La₃Ge₂Cl in Immm
functional: r²SCAN
lanthanum 5d occupation number per atom: 1.9
DOS-weighted average of E − EF over occupied La 5d states: -1.85 eV
lanthanum 4f occupation number per atom: 0.1
DOS-weighted average of E − EF over occupied La 4f states: -1.21 eV
germanium 4s occupation number per atom: 1.4
DOS-weighted average of E − EF over occupied Ge 4s states: -7.31 eV

Zr3In in Pm-3m
functional: r²SCAN
zirconium 4d occupation number per atom: 3.1
DOS-weighted average of E − EF over occupied Zr 4d states: -1.41 eV
indium 5s occupation number per atom: 1.1
DOS-weighted average of E − EF over occupied In 5s states: -6.29 eV
indium 5p occupation number per atom: 2.5
DOS-weighted average of E − EF over occupied In 5p states: -2.32 eV

CsAu2SbSe4 in I222
functional: r²SCAN+rVV10
cesium 5p occupation number per atom: 6.0
cesium 5p band centre (filled states only, valence band top at zero): -7.75 eV
gold 5d occupation number per atom: 9.6
gold 5d band centre (filled states only, valence band top at zero): -2.91 eV
antimony 5s occupation number per atom: 1.5
antimony 5s band centre (filled states only, valence band top at zero): -10.42 eV

Li₄FeH₆ in R3̄c
functional: r²SCAN
iron 3d occupation number per atom: 7.3
iron 3d band centre (filled states only, valence band top at zero): -0.64 eV
hydrogen 1s occupation number per atom: 1.4
hydrogen 1s band centre (filled states only, valence band top at zero): -3.77 eV